With r2SCAN meta-GGA, we obtain for B2 YIr [Pm$\bar{3}$m] a mean linear CTE at 300 K of 7.8 ×10⁻⁶ K⁻¹, an average linear CTE (300–1000 K) of 7.9 ×10⁻⁶ K⁻¹, a full-QHA average linear expansion coefficient α at 300 K of 8.1 ×10⁻⁶ K⁻¹, an electronic contribution to the thermal expansion coefficient of -0.1 ×10⁻⁶ K⁻¹, a mean Gruneisen coefficient γ(300 K) of 1.59 and a (∂P/∂T)_V at 300 K of 3.2 MPa/K.
Calculations on CoNpF6 [R-3m] with r2SCAN+U yield a Co–F nearest-neighbor distance of 2.03 angstrom and a Np–F nearest-neighbor distance of 2.17 angstrom.
Calculations on intermetallic Zr$_3$TiCo$_3$ [C2/m] with r2SCAN meta-GGA yield a bulk modulus B of 132 GPa.
Calculations on Ti2ZnO [Cmcm] with r2SCAN meta-GGA yield a cell volume per atom of 13 A^3/atom.
With r2SCAN+rVV10, we obtain for cubic KNiF$_3$(100) on top of tetragonal Cu$_2$CdSnS$_4$(001) a work of separation W$_{sep}$ of 0.70 J/m2, a shortest interfacial contact distance of 2.20 angstrom and an interface dipole potential step ΔV of 0.66 eV.
Calculations on CoMnFe(PO4)3 [Pm] with r2SCAN+U yield a number of 3p electrons per phosphorus atom in filled states of 1.0, a P 3p-band center vs. VBM (occupied states) of -5.68 eV, a number of 2p electrons per oxygen atom in filled states of 5.0 and an O 2p-band center vs. VBM (occupied states) of -3.52 eV.
With r2SCAN+rVV10, we obtain for a ZnAlSbTe(11$\bar{2}$0) slab [R3m] (ZnAlSbTe termination above ZnAlSbTe) a surface energy σ of 0.6 J/m2.
With HSE06 hybrid DFT, we obtain for the silicon vacancy in hexagonal BaHfO9Si3 [P-6c2, No. 188] a charge-state transition level (2+/0) referenced to the VBM of 1.52 eV, a charge-state transition level (2+/0) under the CBM of 4.95 eV, an acceptor ionization energy (0/-) of 2.50 eV, a charge-state transition level (0/-) under the CBM of 3.97 eV, a charge-state transition level (-/2-) referenced to the VBM of 3.08 eV and a charge-state transition level (-/2-) under the CBM of 3.40 eV.
Calculations on Mo$_2$TiS$_5$Se [Cm] with rVV10 yield a wavenumber of the lowest-lying optical phonon at the Brillouin zone centre (negative if imaginary) of 70.29 cm^-1.
Calculations on the Tm$_{\mathrm{Cs}}$ defect in cesium thulium sulfide (CsTmS$_2$) [R$\bar{3}$m] (in the growth environment that most promotes this defect) with r2SCAN+rVV10 with HSE06 band edges (remark: further charges may be stable) yield a formation energy ΔE$_f$ with the Fermi level at the center of the bandgap of 0.90 eV.
Calculations on potassium magnesium copper hydride (K$_2$MgCuH$_5$) [Cmc2$_1$] with HSE06 hybrid DFT yield a calculated bandgap of 3.5 eV.
With r2SCAN meta-GGA, we obtain for intermetallic Y$_3$CoGa [C2/m] a ρ$_{calc}$ of 5.42 g/cc.